| crystal | space group | system | method | remark | result |
|---|---|---|---|---|---|
| Sr4BiNTe | #63 | - | HSE06 | - | theoretical band-gap energy 1.16 eV |
| BaSc2Te4 | #62 | substitutional zirconium impurity at the scandium site, Wyckoff site 4c, atomic coordinates 0.08, 0.25, 0.9 | r2SCAN+rVV10 with HSE06 band edges | - | zero-phonon energy for hole capture at a centre of charge 0 0.82 eV; relaxation energy for hole capture in charge state 0 0.13 eV; luminescence band maximum for radiative capture of a hole by the defect with charge 0 0.69 eV; full width at half maximum of the emission band at 300 K for hole capture at charge 0 0.19 eV |
| Pd2CuSn | #123 | - | r²SCAN | - | mean atoms-in-molecules (AIM) basin volume for Pd 16.7 Å3; mean atoms-in-molecules (AIM) basin volume for Cu 12.1 Å3; mean atoms-in-molecules (AIM) basin volume for Sn 16.0 Å3 |
| InGa5P4As2 | #1 | - | PET-OMat-S (machine-learned potential) | - | lowest optical phonon frequency at Γ (imaginary shown as negative) 60.39 cm^-1 |
| SrTcCl6 | #148 | - | r2SCAN+rVV10 | - | energy above the convex hull 25 meV per atom; energy of cohesion 3.78 eV/atom; density 3.17 g/cc |
| P21/c As2Se3(010) on F-43m SiC(110) | - | - | r2SCAN+rVV10 | - | ideal work of separation 0.95 J m⁻²; minimum interfacial distance 2.02 angstrom; interface dipole potential step ΔV -0.21 eV |
| MgPtTaO6 | #102 | - | r²SCAN | - | density 8.21 g/cc |
| ScAl3Mo4O12 | #148 | - | r2SCAN+U | - | K0 214 GPa |
| Ti2VO6 | Pnnm | - | HSE06 | - | max abs(m) in V atomic spheres 0.76 μB |
| sodium hexahydroxogermanate(IV) | #148 | - | HSE06 | - | theoretical band-gap energy 6.27 eV |
| LiNbCoGa | #216 | - | r²SCAN | - | energy above the convex hull 0.0 meV per atom; energy of cohesion 4.20 eV/atom; density 7.45 g/cc |
| In3Al2P2Sb3 | #160 | (0001) biaxial strain, ε = +3% | GAM | without LO-TO splitting | highest-frequency Γ mode without LO–TO splitting 405 cm^-1 |
| cupric nitrate | #2 | - | r2SCAN+U+rVV10 | - | magnetic moment at the Cu site 0.72 μB |
| Eu(BF4)Cl | #31 | 151Eu Mössbauer parameters | r²SCAN | - | Eu isomer shift δ (vs. EuF3) -15.8 mm/s; Eu Mössbauer quadrupole coupling constant e²qQ -5.67 mm/s; principal EFG component Vzz at the Eu site -4.51 ×10²¹ V/m²; asymmetry parameter η of the Eu EFG tensor 0.19 |
| MnBe2 | #194 | - | r²SCAN | - | shortest Be–Be distance 2.13 angstrom; dNN(Mn–Be) 2.51 angstrom |
| Y3Ni4Ga4 | #217 | - | r²SCAN | - | reflectance at 450 nm 45 %; reflectance at 550 nm 48 %; reflectance at 633 nm 58 %; reflectance at 650 nm 58 % |